DFT results

tetragonal CaY2Ga9 [P4/mmm, #123] / r²SCAN / real relative permittivity (n² − k²) at 633 nm: -24 / imaginary dielectric function ε_2(633 nm): 33
GaBr2 [Pnna], (101) surface, ending in Ga over Br / r²SCAN+rVV10 / vertical relaxation of surface gallium (negative towards the centre of the slab): -0.22 Å
trigonal TiCr2SiC4 [P3m1, #156] / TPSS / average volume per atom: 11.0 Å³ per atom
chalcopyrite NaPN2 [I-42d] / r²SCAN / mean Bader charge on sodium atoms: 0.85 e / mean Bader charge on phosphorus atoms: 3.61 e / mean Bader charge on nitrogen atoms: -2.23 e
Fe5Si7 [I4mm] / AM05 / net magnetic moment μ: 0.14 μB per atom
trigonal BiFeSbO6 [P-3, #147] / r²SCAN+U / elastic stiffness constant C11: 279 GPa / elastic stiffness constant C12: 125 GPa / elastic stiffness constant C13: 112 GPa / elastic stiffness constant C33: 188 GPa / elastic stiffness constant C44: 89.0 GPa / elastic stiffness constant C14: 1.1 GPa
monoclinic ZrO2 [P21/c, #14], silicon substituting for zirconium neighboring an oxygen self-interstitial (Si_Zr–O_i) / HSE06 / E_bind (Fermi level in the middle of the gap, positive = bound): 0.80 eV / E_bind (neutral defects, positive = bound): 0.63 eV
monoclinic Y3CS2 [C2/m, #12] / r²SCAN / reflection dip wavelength λ_dip: 740 nm / reflectance at the dip minimum: 8 %